First-principles data

trigonal HfSSe (P3m1, no. 156) by DFT (LDA) → unit cell volume 65.71 Å³, number of atoms in the cell 3, volume per atom 21.90 Å³
rhombohedral thallium bismuth fluoride TlBiF6 (R-3m, no. 166) by DFT (r2SCAN) → volume of the unit cell (hexagonal axes, 24 atoms) 415.7 Å³
Hf4AsN2S (P-6m2) by r²SCAN+SOC → volume of the conventional unit cell (Z = 1) 118.0 Å³, volume per atom 14.76 Å³
cubic lithium gallium aluminum oxide LiGa2Al3O8 (P4332, no. 212) by DFT (r2SCAN) → conventional cell volume 514.6 Å³, number of atoms in the cell 56
trigonal GaPSiSe (P3m1, no. 156) by PBEsol+D3(BJ) → cell volume V (4 atoms) 83.61 Å³, volume per atom 20.90 Å³
orthorhombic Mg-Pd-Al-Ga compound MgPd5AlGa (Fmm2, no. 42) by PET-OMat-S (machine-learned potential) → volume of the conventional unit cell (Z = 4) 485.6 Å³, volume per atom 15.18 Å³
Cd2SPo (I-42d) by DFT (PBEsol) → unit cell volume 485.3 Å³, number of formula units Z 4
4H-ZnS by MACE-MPA-0 (machine-learned potential) → conventional cell volume 161.9 Å³, number of atoms in the cell 8
cubic Au-Al compound AuAl (Fd-3m, no. 227) by MACE-MPA-0 (machine-learned potential) → conventional cell volume 278.1 Å³, number of formula units Z 8
AgAl (P63/mmc) by rev-vdW-DF2 → unit-cell volume (Z = 2) 68.26 Å³, volume per atom 17.06 Å³
rhombohedral Ca-Ag-Pt compound Ca2AgPt3 (R-3m, no. 166) by DFT (PBEsol) → volume of the conventional unit cell (hexagonal axes, Z = 3) 339.1 Å³
Ba2CaS3 (Immm) by PET-MAD-S 1.6+D3(BJ) (machine-learned potential) → volume of the conventional unit cell (12 atoms) 351.4 Å³
Cu2MnTeO6 (R3) by r²SCAN+U → volume of the unit cell (hexagonal axes) 328.5 Å³, number of formula units Z 3
NiAs-type TiTe by optB86b-vdW → unit-cell volume 83.96 Å³, number of formula units Z 2, volume per atom 20.99 Å³
InGaTe5 (I-4) by DFT (r2SCAN) → unit cell volume (14 atoms) 478.3 Å³
monoclinic Sc-Rh-Zn compound Sc2Rh2Zn (C2/c, no. 15) by DFT (r2SCAN) → unit-cell volume (20 atoms) 346.4 Å³
monoclinic platinum palladium germanide Pt3PdGe4 (Pm, no. 6) by PET-OMat-S (machine-learned potential) → volume of the conventional unit cell 134.4 Å³, number of atoms in the cell 8
tetragonal Hf-Co compound HfCo7 (P4/mmm, no. 123) by DFT (r2SCAN) → unit cell volume (8 atoms) 94.56 Å³
MgTe (P42/mnm) by DFT (r2SCAN) → unit-cell volume 281.2 Å³, number of atoms in the cell 8
rhombohedral Sr-Cu-Al compound SrCu2Al (R-3m, no. 166) by DFT (r2SCAN) → unit cell volume (hexagonal axes, 12 atoms) 253.7 Å³
rhombohedral barium aluminum lead oxide BaAl2PbO6 (R-3, no. 148) by DFT (PBEsol) → unit cell volume (hexagonal axes, 30 atoms) 443.0 Å³, volume per atom 14.77 Å³
tetragonal titanium molybdenum silicide Ti2MoSi2 (P4/mbm, no. 127) by DFT (r2SCAN) → cell volume (10 atoms) 147.4 Å³
tetragonal scandium gallium yttrium nitride Sc2GaY2N5 (I4/mmm, no. 139) by DFT (PBEsol) → conventional cell volume (20 atoms) 246.4 Å³
rhombohedral Pd2SnTe3Se3 (R3, no. 146) by r²SCAN+rVV10 → unit cell volume (hexagonal axes) 645.6 Å³, number of formula units Z 3
trigonal Pt3Se4Te2 (P3m1, no. 156) by DFT (LDA) → unit cell volume 184.6 Å³, number of atoms in the cell 9
antifluorite K2ReCl6 by hybrid DFT (HSE06) → unit-cell volume 1002 Å³, number of atoms in the cell 36, volume per atom 27.84 Å³
rhombohedral Y4SeS2 (R-3m, no. 166) by r²SCAN+D3(BJ)-ATM → unit-cell volume (hexagonal axes, 21 atoms) 502.1 Å³, volume per atom 23.91 Å³
orthorhombic rubidium sodium niobium selenide Rb2NaNbSe4 (Fddd, no. 70) by r²SCAN+rVV10 → conventional cell volume (Z = 8) 2193 Å³
Sc4GaN5 (C2/m) by DFT (PBEsol) → conventional cell volume (20 atoms) 216.7 Å³, volume per atom 10.83 Å³
rhombohedral tin lead selenide SnPbSe2 (R-3m, no. 166) by DFT (PBE) → cell volume V (hexagonal axes) 345.5 Å³, number of formula units Z 3
BiGeNbSe6 (P-1) by r²SCAN+rVV10 → cell volume (72 atoms) 1912 Å³
orthorhombic cesium sodium gold sulfide CsNaAu2S2 (Cmme, no. 67) by r²SCAN+rVV10 → volume of the conventional unit cell 646.1 Å³, number of formula units Z 4, volume per atom 26.92 Å³